## Bi2ZnZrO6 (space group R3, #146), Bi monovacancy (V_Bi), Wyckoff 3a (0, 0, 0), at the chemical potential limit that most favors the defect
r2SCAN with HSE06 band edges results
formation energy E_f of the defect with charge +2 for a Fermi level at the top of the valence band: 2.39 eV
formation energy E_f of the defect with charge -3 for a Fermi level at the top of the valence band: 6.84 eV

## CsTcO4 (space group Pnma)
r2SCAN results
elastic constant C44: 6.7 GPa
elastic constant C55: 9.0 GPa
elastic constant C66: 6.5 GPa

## K2PrCl5 (space group Pnma)
r2SCAN+rVV10 results
ω_max: 263 cm⁻¹
highest LO phonon frequency at Γ: 263 cm⁻¹
⟨ωph⟩: 139 cm⁻¹
ΘD from the first moment of the phonon DOS: 267 K
maximum phonon gap: 0 cm⁻¹
zero-point energy: 25.9 meV atom⁻¹

## Ba6SrZr(BO3)6 (space group R-3, #148), Li dopant on a Sr site (Li_Sr)
r2SCAN with HSE06 band edges results
remark: further charges may be stable
trap level Et − Ev (0/−): 1.52 eV
trap depth Ec − Et (0/−): 4.36 eV

## SrNb2O6(011)/SrS2(100) stack
r2SCAN+rVV10 with HSE06 band edges results
valence band discontinuity ΔEv (positive if higher in SrNb2O6): -3.37 eV
conduction band discontinuity ΔEc (positive if higher in SrNb2O6): -1.23 eV

## MgC2 (space group P42/mnm), +0.8% biaxial strain in the (001) plane
HSE06 results
calculated energy gap: 3.81 eV

## TlZnVF6 (space group Imma, #74)
r2SCAN+U results
cell volume per atom: 15.4 Å3/atom

## LaFe2SiB (space group I4mm, #107)
r2SCAN results
average Bader charge of La: 1.44 e
average Bader charge of Fe: 0.05 e
average Bader charge of Si: -0.68 e
average Bader charge of B: -0.86 e

## C10H8Cl2F2N2Pt (space group P-1, #2), at 0.5 gigapascals
r2SCAN+D3(BJ) results
distance from platinum to the furthest atom in its first coordination sphere: 2.008 angstrom
volumetric change: -3.637 %

## RbCa(CO3)F (space group P-6m2, #187)
r2SCAN shifted to the HSE06 gap results
absorption threshold for vertical transitions at α = 1 μm⁻¹: 7.78 eV
calculated absorption onset energy minus bandgap: 1.63 eV
absorption threshold for vertical transitions at α = 10 μm⁻¹: 8.65 eV
direct absorption coefficient at 589 nm: 0.00 per μm
η_max of an ideal 0.5 μm thick solar cell (direct transitions only): 0.0 %

## monoclinic Ga2Se3
r2SCAN with spin–orbit coupling results
intrinsic S at T = 900 K (DOS scattering model): -864 μV K⁻¹

## Rh3Ga (space group Fm-3m, #225)
WC results
remark: doubtful
frequency of the lowest Γ-point optical mode (negative values denote imaginary frequencies): 84.37 cm⁻¹